First-principles data

r²SCAN predicts that the zinc tantalum oxide Zn2Ta2O7 (space group C2/m) (remark: has imaginary modes) has a frequency of the most unstable phonon mode of -99 cm-1, a phonon cutoff frequency of 1003 cm-1 and an ωLO,max at Γ of 1003 cm-1. r²SCAN gives Ti4SnPN2 (space group P-6m2) a mean Bader charge on titanium atoms of 1.53 e, a mean Bader charge on tin atoms of -0.93 e, a mean Bader charge on phosphorus atoms of -1.38 e and a mean Bader charge on nitrogen atoms of -1.91 e. r²SCAN predicts that RhIr(BO3)2 (space group R-3) has an effective mass of electrons of 3.30 m_0. B1WC predicts that In5As3S3 (space group Pmm2) has a computed minimum direct band gap of 1.077 eV and a median of the energy distribution of optical transitions of 4.992 eV.